Calculated properties

- In2ZrF6 in C2/m, +2% uniaxial strain along [100], other dimensions held: PBEsol (remark: without LO-TO splitting) highest Γ-point phonon frequency 566 cm^-1
- V₃C in Cmcm, orthorhombic: PBEsol (remark: without LO-TO splitting) highest Γ-point phonon frequency 619 cm^-1
- ordered Hf₀.₂₅Zr₀.₂₅Ti₀.₅S₂ in P3m1, trigonal, ε = -3% along [112̄0], all other strain components zero: r2SCAN+D3(BJ) (remark: without LO-TO splitting) highest Γ-point phonon frequency 390 cm^-1
- Lu₂W₃O₁₂ in Pbcn, orthorhombic: r2SCAN (remark: without LO-TO splitting) highest Γ-point phonon frequency 1023 cm^-1
- TiTa₂Nb₃N₆ in P3m1, trigonal: PET-OMat-S (machine-learned potential) (remark: without LO-TO splitting) highest Γ-point phonon frequency 642 cm^-1
- C15b PrMgNi₄: r2SCAN (remark: without LO-TO splitting) highest Γ-point phonon frequency 266 cm^-1
- Cu₂ZnSnSe₃S in Cm, monoclinic: PET-OMat-S (machine-learned potential) (remark: without LO-TO splitting) highest Γ-point phonon frequency 288 cm^-1
- NbMoIr₂Co₄ in Cmmm, orthorhombic: SevenNet-l3i5 (machine-learned potential) (remark: without LO-TO splitting) highest Γ-point phonon frequency 213 cm^-1
- SrGaH₅ in Pnma, orthorhombic: r2SCAN (remark: without LO-TO splitting) highest Γ-point phonon frequency 1930 cm^-1
- C2H8IN in C2/m, at 1.5 GPa: HSE06+D3(BJ) (remark: without LO-TO splitting) highest Γ-point phonon frequency 3188 cm^-1
- NaAlW2O8 in C2/c: r2SCAN (remark: without LO-TO splitting) highest Γ-point phonon frequency 1024 cm^-1
- η-carbide W₃Ni₃C: r2SCAN (remark: without LO-TO splitting) highest Γ-point phonon frequency 631 cm^-1
- HfGeSe₄ in I4₁/a, tetragonal, ε = +2.4% along [100], all other strain components zero: PBEsol (remark: without LO-TO splitting) highest Γ-point phonon frequency 235 cm^-1
- NiCrO(PO4) in C2/c: r2SCAN+U (remark: without LO-TO splitting) highest Γ-point phonon frequency 1089 cm^-1
- KBaSb in F4̄3m, cubic: PBEsol (remark: without LO-TO splitting) highest Γ-point phonon frequency 117 cm^-1
- LaMnSbO₆ in P312, trigonal, (101̄0) in-plane biaxial strain of -1%: MACE-MPA-0 (machine-learned potential) (remark: without LO-TO splitting) highest Γ-point phonon frequency 670 cm^-1
- TaMoO5 in C2/c: r2SCAN+U (remark: has imaginary modes; without LO-TO splitting) highest Γ-point phonon frequency 931 cm^-1
- InAlAsBi in Pmmn: PET-OMAD-S (machine-learned potential) (remark: without LO-TO splitting) highest Γ-point phonon frequency 254 cm^-1
- SrMg₂ZnGa in I4mm, tetragonal: PET-OMAD-S (machine-learned potential) (remark: without LO-TO splitting) highest Γ-point phonon frequency 238 cm^-1
- SrMg₂FeH₈ in P3̄m1, trigonal: r2SCAN (remark: without LO-TO splitting) highest Γ-point phonon frequency 1892 cm^-1
- ordered Hf₀.₅Zr₀.₅S₂ in C2/m, monoclinic: r2SCAN+rVV10 (remark: without LO-TO splitting) highest Γ-point phonon frequency 332 cm^-1
- PbCuO₂ in Cmmm, orthorhombic: SevenNet-l3i5 (machine-learned potential) (remark: without LO-TO splitting) highest Γ-point phonon frequency 485 cm^-1
- La₂InFeO₆ in R3̄, rhombohedral: CAM-B3LYP (remark: not the ground state; without LO-TO splitting) highest Γ-point phonon frequency 689 cm^-1
- GdPdP in P6₃/mmc, hexagonal: r2SCAN (remark: without LO-TO splitting) highest Γ-point phonon frequency 307 cm^-1